Simulation summary

PBEsol predicts that tetragonal Ba2CuO2F2 (space group No. 139) has a cell volume V of 218.3 Å³, a number of formula units Z of 2 and a volume per atom of 15.60 Å³.
r2SCAN gives V4C2AsSe (space group P-6m2) a cell volume V (8 atoms) of 95.75 Å³.
r2SCAN gives cubic Pt3Al (space group No. 221) a cell volume V (Z = 1) of 58.84 Å³.
r2SCAN predicts that monoclinic Ti2BC (space group No. 11) has a cell volume V (Z = 8) of 343.7 Å³.
PBEsol predicts that Ga2AsBi (space group R3m) has a cell volume V (hexagonal axes) of 326.3 Å³ and a number of formula units Z of 3.
PET-OMat-S (machine-learned potential) gives hexagonal YMn3Ta3Ge6 (space group No. 183) a cell volume V of 218.3 Å³ and a number of atoms in the cell of 13.
AM05 gives hexagonal CaSc3 (space group No. 187) a cell volume V (Z = 1) of 107.7 Å³.
r2SCAN+U+rVV10 gives triclinic NiCo5O12 (space group No. 2) a cell volume V of 176.9 Å³ and a number of atoms in the cell of 18.
PET-OMat-S+D3(BJ) (machine-learned potential) gives CdCu2GeTeSe3 (space group Cm) a cell volume V (Z = 2) of 385.7 Å³.
PBE gives TaSnS4 (space group Cmmm) a cell volume V (12 atoms) of 276.6 Å³.
r2SCAN predicts that tetragonal Al2BiSb (space group No. 122) has a cell volume V of 492.8 Å³ and a number of atoms in the cell of 16.
r2SCAN gives Ti2Zn3 (space group P4/m) a cell volume V (Z = 2) of 151.3 Å³.
HSE06 gives monoclinic Ru7Sn3 (space group No. 12) a cell volume V of 304.0 Å³, a number of atoms in the cell of 20 and a volume per atom of 15.20 Å³.
r2SCAN gives trigonal ZnPbSnSe3 (space group No. 156) (remark: doubtful: it relaxed to a cell whose proportions differ from the given one's by over 8%) a cell volume V (6 atoms) of 163.4 Å³.
r2SCAN gives monoclinic Li4B2O5 (space group No. 15) a cell volume V of 387.6 Å³, a number of atoms in the cell of 44 and a volume per atom of 8.810 Å³.
HSE06 predicts that Ba2ScVO6 (space group Fm-3m) has a cell volume V (40 atoms) of 516.8 Å³.
rev-vdW-DF2 gives trigonal AlBNSb (space group No. 156) a cell volume V of 135.5 Å³ and a number of formula units Z of 2.
r2SCAN predicts that tetragonal LiAuSb (space group No. 93) has a cell volume V of 269.8 Å³ and a number of atoms in the cell of 12.
PBEsol gives Sr2ZrTiO6 (space group Fm-3m) a cell volume V of 515.4 Å³ and a number of formula units Z of 4.
r2SCAN gives HfVTc (space group Imma) a cell volume V of 196.6 Å³ and a number of atoms in the cell of 12.
r2SCAN predicts that monoclinic Ag5Sn (space group No. 10) has a cell volume V (Z = 1) of 109.6 Å³.
PBE+D3(BJ) gives tetragonal Sb2GaP2As (space group No. 119) a cell volume V (Z = 2) of 312.2 Å³ and a volume per atom of 26.02 Å³.
r2SCAN gives orthorhombic MgHfB4 (space group No. 71) a cell volume V of 117.4 Å³ and a number of atoms in the cell of 12.
PBEsol gives GdYPt2Pb2 (space group R3m) a cell volume V (hexagonal axes) of 445.9 Å³, a number of atoms in the cell of 18 and a volume per atom of 24.77 Å³.